First-principles data

| Crystal | Space group | System | Functional | Remark | Result |
|---|---|---|---|---|---|
| kesterite Ag2ZnGeS4 | - | holes | HSE06+SOC | - | Seebeck coefficient at 300 K (doping 1e+18 per cm³) 575 μV/K; Seebeck coefficient at 300 K (doping 1e+19 per cm³) 382 μV/K; Seebeck coefficient at 300 K (doping 1e+20 per cm³) 217 μV/K; Seebeck coefficient at 300 K (doping 1e+21 per cm³) 100 μV/K |
| La4SiBiSe2 | P2/m, No. 10 | - | r2SCAN+rVV10 | - | permittivity at 633 nm (ε1) 6.4; permittivity at 633 nm (ε2) 6.8 |
| K3Cu2HP4O14 | P-1, No. 2 | - | r2SCAN | has imaginary modes | most imaginary phonon frequency -308 cm-1; highest phonon frequency 1424 cm-1; highest longitudinal phonon frequency at gamma 1424 cm-1 |
| In3AlAs4 | R-3m, No. 166 | neutral arsenic vacancy (next to 3 Al and 3 In), 32-atom cell, from the pure elements | optB88-vdW | doubtful: it includes the strain energy of another functional's geometry | formation energy 0.48 eV |
| Ag2SnSe3 | Imm2, No. 44 | (110) face, a half-occupied layer of Ag termination above Se and Ag and, on the other side, a half-occupied layer of Ag termination above Se and Sn | r2SCAN+rVV10 | - | mean surface energy 0.50 J/m²; mean tensile surface stress averaged over directions 0.3 N/m |
| NaLaScSbO6 | P2_1, No. 4 | (001) face | r2SCAN | - | surface energy 1.35 J/m² |
| Li2TlGaTe4 | I-4 | -1% uniaxial strain along [001] | PBEsol | - | calculated band gap 0.98 eV |
| WP2(010) deposited on MgH2(100), lattice match 2 | - | - | r2SCAN+rVV10 | - | shortest distance across 1.46 Å; interface dipole 1.80 eV |
| Li3Mn2PuS6 | C2/m | - | r2SCAN | - | nearest neighbours (Mn–S) 2.47 Å; nearest neighbours (Li–S) 2.53 Å; nearest neighbours (Pu–S) 2.66 Å |
| YNiZn4 | Cmcm | - | r2SCAN | - | shear modulus 29 GPa; Young's modulus 78.4 GPa |
| RbCr2F12 | P1, No. 1 | - | r2SCAN+U+rVV10 | - | mean Bader charge (Rb) 0.94 e; mean Bader charge (Cr) 2.54 e; mean Bader charge (F) -0.50 e |
| IrSe2 | C2/m | - | r2SCAN | - | mean Bader charge (Ir) 0.22 e; mean Bader charge (Se) -0.11 e |
| Ba2Bi2O2Se3 | C2/m | - | r2SCAN+rVV10 | without LO-TO splitting | highest zone-center phonon 545 cm⁻¹ |
| Sr5Al2Sb6 | Pbam, No. 55 | - | r2SCAN+rVV10 | - | mean Bader basin volume (Sr) 20.6 Å³; mean Bader basin volume (Al) 12.7 Å³; mean Bader basin volume (Sb) 49.1 Å³ |
| Mg6NiAg5 | Immm, No. 71 | - | r2SCAN | - | resistivity times mean free path along worst axis 11.3 ×10⁻¹⁶ Ω m² |
| Pt4Ge5 | P-4c2, No. 116 | - | r2SCAN | - | volume 17.6 Å³ per atom |